| Formula | Space group | Functional | Result |
|---|---|---|---|
| cubic Cu4MgSc | F-43m | OFR2 | unit-cell volume 338.6 Å³; number of atoms in the cell 24 |
| cubic NNb | Pm-3m | r²SCAN | volume of the conventional unit cell (Z = 3) 76.44 Å³ |